Computed values

PtSTe (P3m1)
functional: PBE+D3(BJ)
unit cell volume: 60.35 Å³
number of atoms in the cell: 3
volume per atom: 20.12 Å³

O5PSnV (P-1)
functional: r²SCAN
unit cell volume (Z = 2): 201.9 Å³

fluorite-type LaH2 (Fm-3m)
functional: PBE+D3(BJ)
unit cell volume: 175.2 Å³
number of atoms in the cell: 12

GdTb(PO4)2 (I-4m2)
functional: HSE
unit cell volume: 294.7 Å³
number of formula units Z: 2
volume per atom: 12.28 Å³

AgAuO (Cmme)
functional: r2SCAN+D4
unit cell volume (Z = 4): 208.6 Å³

AlMgNi2 (Fm-3m)
functional: HSE
unit cell volume (16 atoms): 201.5 Å³

BeCu2SiTe4 (I-4)
functional: HSEsol
unit cell volume: 390.4 Å³
number of formula units Z: 2

ordered Ti0.5Zr0.5MoSi (I4mm)
functional: N12
unit cell volume (12 atoms): 192.4 Å³
volume per atom: 16.03 Å³

RhSnS (P21/c)
functional: r2SCAN+rVV10
unit cell volume: 222.4 Å³
number of formula units Z: 4

O6Ru3Ti (P1)
functional: r2SCAN+U
unit cell volume: 208.6 Å³
number of formula units Z: 2
volume per atom: 10.43 Å³

Ag5Mg6Rh (Immm)
functional: r²SCAN
unit cell volume (24 atoms): 418.1 Å³
volume per atom: 17.42 Å³

InKS3 (Cmc21)
functional: BEEF-vdW
unit cell volume (20 atoms): 572.3 Å³